{"compound": "K2TeI6", "space_group": "I4/m", "system": "on the lattice of K2TeAt6", "method": "hybrid DFT (HSE06)", "mean nearest-neighbour distance [Å]": 3.137, "mean first-shell distance ⟨R⟩ for the I site [Å]": 2.942}
{"compound": "usovite-type Ba₂CaCuV₂F₁₄", "method": "r²SCAN+U", "slope of Eg versus pressure [meV/GPa]": 20.4, "computed slope of Eg versus the natural logarithm of volume [eV]": -1.16, "computed hydrostatic deformation potential of the lowest direct gap (dE/d ln V) [eV]": -1.16, "logarithmic volume derivative of the magnetic moment": 0.01, "bulk modulus under hydrostatic loading [GPa]": 57.0}
{"compound": "LuSF", "space_group": "R3̄m", "method": "r²SCAN shifted to the HSE06 gap", "static refractive index n(0)": 2.15, "high-frequency relative permittivity": 4.62, "refractive index n (λ = 589 nm)": 2.23, "double refraction at long wavelengths": 0.081, "birefringence Δn at 589 nm": 0.085, "Vd": 20}
{"compound": "Ca₃Zn₂Al₄", "space_group": "C2/m", "method": "DFT (r2SCAN)", "elastic constant C46 [GPa]": -7.2}
{"compound": "C7H14N2O4", "space_group": "P-1", "method": "r²SCAN+rVV10", "density-of-states mass of conduction electrons [m₀]": 7.2, "conduction band effective density of states Nc at 300 K [cm⁻³]": 4.8e+20, "energy separation to the next conduction band [eV]": 0.04, "effective mass of a hole (m*h) [m₀]": 30, "valence band DOS mass [m₀]": 15, "effective density of states in the valence band at 300 K [cm⁻³]": 1.5e+21}
{"compound": "Ti3Zn2In", "space_group": "P4/mmm", "method": "DFT (r2SCAN)", "volume [Å³ per atom]": 16.7}
{"compound": "LiMn3(HSeO3)6(SeO3)2", "space_group": "R-3", "method": "r²SCAN+U", "remark": "without LO-TO splitting", "maximum zone-center phonon frequency (no LO-TO splitting) [cm⁻¹]": 3051}
{"compound": "CsScVBr6", "space_group": "P312", "method": "r²SCAN+U+rVV10", "TCW [K]": 2.6}
{"compound": "Sr2InOsO6", "space_group": "P21/c", "method": "DFT (r2SCAN)", "molecular-field ordering temperature [K]": 34, "TCW [K]": -95}
{"compound": "AcLaTl₂Te₂Se₂", "space_group": "P2/m", "method": "rSCAN", "computed bandgap energy [eV]": 1.64}
{"compound": "CuAu-I ordered In₀.₅Ga₀.₅As", "system": "C at the As position paired with Sn at the In position, ordered arrangement of the alloy atoms", "method": "DFT (r2SCAN)", "association energy (energy cost of separating the pair) for C_As¹⁻ + Sn_In¹⁺ → (C_As–Sn_In)⁰ [eV]": 0.30}
{"compound": "Sc₆ZnSb₂", "space_group": "P6̄2m", "method": "DFT (r2SCAN)", "n(Sb 5p) per atom summed over filled states": 4.1, "occupied Sb 5p band center relative to the Fermi level [eV]": -3.44}
{"compound": "MnNi₃Ga", "space_group": "C2/c", "method": "DFT (r2SCAN)", "net magnetization [Bohr magnetons per atom]": 0.00}
{"compound": "Mg8Pd2Al", "space_group": "C2/m", "method": "DFT (r2SCAN)", "interband part of Im ε(ω) at a photon energy of 3 eV": 3.7, "interband part of Im ε(ω) at a photon energy of 5 eV": 2.0}
{"compound": "La2InGaO6", "space_group": "P21/c", "method": "DFT (r2SCAN)", "static k value": 24.1}
{"compound": "non-crystalline Al₀.₃₂La₀.₃₁Si₀.₂₅Zr₀.₁₂O₁.₆₈₅", "method": "r²SCAN+rVV10", "remark": "a learned potential made the glass", "optical dielectric constant": 3.32, "εs": 14.2}
{"compound": "TiTaCrRu", "space_group": "P4mm", "method": "DFT (r2SCAN)", "unsigned on-site spin magnetic moment (Ti, w/ SOC) [μ_B]": 0.28, "unsigned on-site spin magnetic moment (Ta, w/ SOC) [μ_B]": 0.18, "unsigned on-site spin magnetic moment (Cr, w/ SOC) [μ_B]": 1.28, "total spin moment M_spin with spin–orbit coupling (SOC) [μB per formula unit]": 0.78}
{"compound": "DyWO₄Cl", "space_group": "C2/m", "method": "DFT (r2SCAN)", "mean Dy Bader volume [Å3]": 13.4, "mean W Bader volume [Å3]": 11.4, "mean O Bader volume [Å3]": 16.0, "mean Cl Bader volume [Å3]": 30.7}
{"compound": "Zn₃In₂Te₆", "space_group": "R3", "method": "r²SCAN with spin–orbit coupling", "remark": "The undoped crystal's own electrons and holes change the coefficient by 10 μV/K or more up to 10¹⁸ per cm³ at 900 K, and the second set's often at heavier doping and lower temperature too. Those values hang on the gap, and on giving electrons and holes the same relaxation time. r2SCAN usually makes a gap too narrow. HSE06 gives these bands a gap of 1.25 eV", "intrinsic σ/τ at 600 K [×10¹⁸ per Ω m s]": 0.00027, "intrinsic σ/τ at 900 K [×10¹⁸ per Ω m s]": 0.011}
{"compound": "Ca3Ru2Ge7", "space_group": "Cmmm", "method": "DFT (r2SCAN)", "intensity reflection coefficient at 450 nm [%]": 48, "intensity reflection coefficient at 550 nm [%]": 47, "intensity reflection coefficient at 633 nm [%]": 50, "intensity reflection coefficient at 650 nm [%]": 51}
{"compound": "CrPt₂Al₄", "space_group": "C2/m", "system": "Si at the Al position (11-fold site), substituted fraction x = 1/24", "method": "PBEsol+DMFT", "largest local d moment surviving at long times in the paramagnet [μ_B]": 3.011, "maximum equal-time d-shell moment [μ_B]": 3.323}
{"compound": "ZrCoGe(010) surface", "space_group": "Pnma", "system": "7.8 Å thick", "method": "WC", "remark": "doubtful: it includes the strain energy of another functional's geometry", "γ_surf [J m-2]": 2.45}
{"compound": "La₂AgAuGe₂", "space_group": "P3m1", "method": "DFT (r2SCAN)", "Drude plasma energy ħΩ_p [eV]": 0.97, "Fermi-surface rms average of vF [×10⁵ m/s]": 2.70, "bulk resistivity × electron mean free path [×10⁻¹⁶ Ω m²]": 188, "lowest plasma frequency ωp [eV]": 0.56, "ħω_p (max) [eV]": 1.12, "figure of merit ρλ along the optimal transport axis [×10⁻¹⁶ Ω m²]": 144}
{"compound": "YFe₂Br₈", "space_group": "Cm", "method": "r²SCAN+U+rVV10 shifted to the HSE06 gap", "static refractive index n(0)": 1.99, "high-frequency relative permittivity": 3.96, "refractive index n (λ = 589 nm)": 2.10, "double refraction at long wavelengths": 0.136, "birefringence Δn at 589 nm": 0.126, "direct absorption edge (α = 1 μm⁻¹) [eV]": 1.75}
{"compound": "ZrTeSe", "space_group": "P3m1", "method": "r²SCAN+rVV10", "intensity reflection coefficient at 450 nm [%]": 22, "intensity reflection coefficient at 550 nm [%]": 40, "intensity reflection coefficient at 633 nm [%]": 52, "intensity reflection coefficient at 650 nm [%]": 54}
{"compound": "CaPdSi", "space_group": "Imm2", "method": "DFT (r2SCAN)", "volume [Å³ per atom]": 19.0}
{"compound": "non-crystalline Ga₀.₁₃Ge₀.₁₈Te₀.₁₆₆Se₀.₅₂₄", "method": "r²SCAN+D3", "remark": "a learned potential made the glass", "energy of formation [eV/atom]": -0.245}
{"compound": "NbFeCoIr", "space_group": "Pmmm", "method": "DFT (r2SCAN)", "computed bandgap energy [eV]": 0.00}
{"compound": "TiW", "space_group": "Fd3̄m", "system": "vacancy-mediated Ti self-diffusion, path: the easiest", "method": "r²SCAN on a learned potential's paths", "diffusion barrier [eV]": 0.49}
{"compound": "Ti4ZnRh", "space_group": "P4/nmm", "system": "2 + 2 superlattice", "method": "PET-MAD-S 1.6 (machine-learned potential)", "Voigt–Reuss–Hill shear modulus [GPa]": 59.45, "VRH Young's modulus [GPa]": 153.8, "Hill-averaged Poisson ratio": 0.293, "polycrystalline longitudinal sound velocity [km s⁻¹]": 5.659, "shear sound speed (polycrystalline) [km s⁻¹]": 3.061, "Debye temperature from elastic constants [K]": 406.2}
{"compound": "ordered Mg₀.₅Cd₀.₅Sb", "space_group": "P2₁/c", "method": "r²SCANh", "computed minimum direct band gap [eV]": 1.44, "mass density [g/cm³]": 5.48, "energy relative to competing phases [meV per atom]": 32}
{"compound": "delafossite CuGaO2", "space_group": "R-3m", "method": "DFT (r2SCAN)", "minimum optical phonon frequency ω_min at the Γ point (imaginary modes negative) [cm⁻¹]": 132.9, "Tr(κL)/3 at 300 K [W/(m·K)]": 32.31, "κL perpendicular to c at 300 K [W/(m·K)]": 24.34, "average lattice thermal conductivity of the isotopically pure crystal at 300 K [W/(m·K)]": 32.96}